DFT results

CuIn₂AsS₂ in I-4m2 / r2SCAN+rVV10 / magnetic moment 0.00 μB/formula unit
SrCrMnO₄ in Pmmn / PBE+U / net moment 0.00 μB/formula unit
HfTi₂S₆ in C2/m / r2SCAN meta-GGA / total magnetic moment per formula unit 0.00 μ_B
Pd₂CuAg₇ in Pm / r2SCAN meta-GGA / total magnetic moment 0.00 μB per formula unit
BaNiRuO₆ in C2 / r2SCAN+U / total magnetic moment per formula unit 0.00 μB
Ti₂Sn₃ in Cmce / r2SCAN meta-GGA / total spin moment 0.00 μB/formula unit
TiTa₆MoP₈ in Cmm2 / DFT (PBEsol) / magnetic moment 0.00 μB per formula unit
FeNi₅ in P4/mmm / DFT-LDA (remark: another spin order may be lower) / total spin moment 5.73 μB per formula unit
Ti₃O₃N₂ in Cmcm / r2SCAN meta-GGA / net moment 0.00 μB/formula unit
Li₃NiCoMnO₆ in C2 / HSE06 hybrid DFT (remark: in its own antiferromagnetic order) / total magnetic moment per formula unit 0.00 μ_B
GaTiSbO₆ in P4₂nm / r2SCANh / net magnetic moment 0.00 μB per formula unit
PaOI in R-3m / r2SCAN+rVV10 / net moment per formula unit 0.00 μB